TiSiO4 [Cmmm]; SevenNet-0+D3(BJ) (machine-learned potential); unit cell volume 109.9 Å³; number of atoms in the cell 12; volume per atom 9.161 Å³
CuZrP2 [P4/nmm]; DFT (r2SCAN); unit cell volume 120.6 Å³; number of formula units Z 2